DFT results

LaAl2Ga2 (P-3m1, No. 164)
functional: r2SCAN meta-GGA
unit cell volume (Z = 1): 114.4 Å³
volume per atom: 22.87 Å³

Nb4Rh4As3P (Pm, No. 6)
functional: HSE06 hybrid DFT
cell volume V: 178.5 Å³
number of atoms in the cell: 12
volume per atom: 14.88 Å³

CsLiCrO4 (F-43m)
functional: DFT (PBE)
volume of the conventional unit cell (Z = 4): 557.0 Å³

Sn2Pb7Si (Cm, No. 8)
functional: r2SCAN meta-GGA
volume of the unit cell: 760.8 Å³
number of formula units Z: 2

Sr2ZrPbO6 (P4/mmm, No. 123)
functional: DFT (PBE)
unit cell volume (Z = 1): 152.9 Å³

Y4PtZn2Al (R-3m)
functional: r2SCAN meta-GGA
cell volume V (hexagonal axes): 536.7 Å³
number of formula units Z: 3

LiGdMg2(BF4)8 (P-1, No. 2)
functional: r2SCAN+rVV10
cell volume (Z = 1): 489.3 Å³
volume per atom: 11.12 Å³

Ir2CuAl (P4mm, No. 99)
functional: DFT-LDA
volume of the unit cell (4 atoms): 51.71 Å³

SnCd3SSe3 (Fmm2)
functional: PET-OMAD-S (machine-learned potential)
unit cell volume: 721.1 Å³
number of atoms in the cell: 32
volume per atom: 22.53 Å³

ScYGaN3 (C2/c, No. 15)
functional: r2SCAN meta-GGA
cell volume: 287.9 Å³
number of formula units Z: 4
volume per atom: 12.00 Å³

Ag8In8AsTe7S7At (P1, No. 1)
functional: HSEsol
volume of the unit cell: 911.7 Å³
number of atoms in the cell: 32
volume per atom: 28.49 Å³

SnSi2 (Cm)
functional: DFT (PBEsol)
cell volume (24 atoms): 583.8 Å³